Simulation summary

LuFeAl₂ (space group Cmcm, orthorhombic) / r2SCAN / net magnetisation 2.09 μB per formula unit